## Mo₂Si₄O₂₃P₄ [P-1, #2], at T = 300 K
r2SCAN+U results
median speed of the phonons responsible for heat conduction along the easiest heat-flow direction: 2.5 km s⁻¹

## Cs2B12H12 [Fm-3], at 300 K
r2SCAN results
median group velocity of heat-carrying phonons: 1.7 km s⁻¹

## TiPN₃ [Amm2, #38], at T = 300 K
r2SCAN results
median speed of the phonons responsible for heat conduction along the easiest heat-flow direction: 4.9 km s⁻¹
median relaxation time of heat-carrying phonons along the highest-κ direction: 3.0 ps

## SrSbAsO6 [P312], at 300 K
r2SCAN results
v_median of heat carriers along the axis of smallest κ: 1.7 km s⁻¹
τ_median of heat carriers along the axis of smallest κ: 14 ps

## Mn₂CaSr₃O₅S₂ [I-4m2, #119], at T = 300 K
r2SCAN results
v_median of heat carriers along the axis of smallest κ: 2.6 km s⁻¹
τ_median of heat carriers along the axis of smallest κ: 34 ps

## VSe₃ [P2₁/m, #11], at T = 300 K
r2SCAN+rVV10 results
v_median of heat carriers along the axis of smallest κ: 1.1 km s⁻¹
τ_median of heat carriers along the axis of smallest κ: 41 ps

## MnSbSe₄ [C2/m, #12], at T = 300 K
r2SCAN+rVV10 results
median speed of the phonons responsible for heat conduction along the easiest heat-flow direction: 1.8 km s⁻¹
median relaxation time of heat-carrying phonons along the highest-κ direction: 16 ps

## MgB₂C₂ [Cmce, #64], at T = 300 K
r2SCAN results
v_median of heat carriers along the axis of smallest κ: 5.5 km s⁻¹
τ_median of heat carriers along the axis of smallest κ: 8.6 ps

## IrBiAc₂O₈ [P-1, #2], at T = 300 K
r2SCAN results
v_median of heat carriers along the axis of smallest κ: 1.3 km s⁻¹
τ_median of heat carriers along the axis of smallest κ: 22 ps

## Ba₂N₂F [C2/c, #15], at T = 300 K
r2SCAN results
median speed of the phonons responsible for heat conduction along the easiest heat-flow direction: 1.5 km s⁻¹
median relaxation time of heat-carrying phonons along the highest-κ direction: 6.5 ps

## V5Te4 [C2/m], at 600 K
r2SCAN results
median speed of the phonons responsible for heat conduction along the easiest heat-flow direction: 2.0 km s⁻¹
median relaxation time of heat-carrying phonons along the highest-κ direction: 9.2 ps

## CuTmB₅O₁₀ [Ibam, #72], at T = 600 K
r2SCAN results
median speed of the phonons responsible for heat conduction along the easiest heat-flow direction: 2.9 km s⁻¹
median relaxation time of heat-carrying phonons along the highest-κ direction: 0.92 ps

## LuSBr [Pmmn], at 300 K
r2SCAN+rVV10 results
v_median of heat carriers along the axis of smallest κ: 0.72 km s⁻¹
τ_median of heat carriers along the axis of smallest κ: 20 ps

## WVSe₂S₂ [P-6m2, #187], at T = 600 K
r2SCAN+rVV10 results
v_median of heat carriers along the axis of smallest κ: 1.4 km s⁻¹
τ_median of heat carriers along the axis of smallest κ: 31 ps

## RbSc5Te8 [C2/m], at 600 K
r2SCAN+rVV10 results
v_median of heat carriers along the axis of smallest κ: 1.1 km s⁻¹
τ_median of heat carriers along the axis of smallest κ: 6.8 ps

## HgLiPO₄ [P-42₁m, #113], at T = 600 K
r2SCAN+rVV10 results
v_median of heat carriers along the axis of smallest κ: 1.4 km s⁻¹
τ_median of heat carriers along the axis of smallest κ: 17 ps